Computed values

- Ag3NbSe2S2 [Cmm2], (010) surface, ending in half a plane of Ag over S, from the bulk band edges: r²SCAN+rVV10 surface electron affinity 3.2 eV